{"formula": "Ba3Sc2O5F2", "sg": "I4/mmm", "case": "electron transport", "xc": "r²SCAN with spin–orbit coupling", "(PF/τ)_max (300 K) [×10¹⁰ W/(m K² s)]": 12, "(PF/τ)_max (600 K) [×10¹⁰ W/(m K² s)]": 33, "(PF/τ)_max (900 K) [×10¹⁰ W/(m K² s)]": 55}
{"formula": "Sc0.2In1.8Si2O7", "sg": "C2/m", "case": "configurationally random alloy", "xc": "HSE06", "calculated energy gap [eV]": 4.89}
{"formula": "CsBiMnSe3", "sg": "Cmcm", "xc": "r²SCAN with spin–orbit coupling", "magnetic anisotropy constant K [MJ/m³]": 0.18, "MCA energy [meV per magnetic atom]": 0.21}
{"formula": "titanium aluminide (101)/zinc selenide (110), coincidence cell 2", "xc": "r²SCAN+rVV10", "remark": "this method failed a lab check: work of separation", "work of separation [J m-2]": 1.53}
{"formula": "Li2HgSiSTe3", "sg": "Cm", "xc": "PBEsol", "remark": "without LO-TO splitting", "highest phonon wavenumber at q = 0 (without LO–TO splitting) [cm-1]": 490}
{"formula": "Pd4CuGaAs", "sg": "P4/mmm", "xc": "r2SCAN", "rigidity modulus [GPa]": 40.4, "Young's modulus (Y) [GPa]": 112, "Poisson ratio (ν)": 0.38, "ρ [g/cc]": 10, "bulk modulus [GPa]": 159, "Ranganathan–Ostoja-Starzewski anisotropy index": 1.4}
{"formula": "BaSr2Pd", "sg": "Pnna", "xc": "r2SCAN", "bare plasma frequency ω_pl [eV]": 1.29, "Fermi velocity v_F (rms) [×10⁵ m/s]": 2.54, "electrical resistivity times electron MFP [×10⁻¹⁶ Ω m²]": 83.1, "lowest plasma frequency ω_p [eV]": 1.16, "largest intraband plasma frequency [eV]": 1.46, "resistivity scaling figure of merit ρλ for the best axis [×10⁻¹⁶ Ω m²]": 59.4}
{"formula": "Pd2Pt", "sg": "P-3m1", "xc": "r2SCAN", "slope of ln(magnetic moment) vs. ln(volume)": 3.07, "bulk modulus [GPa]": 208}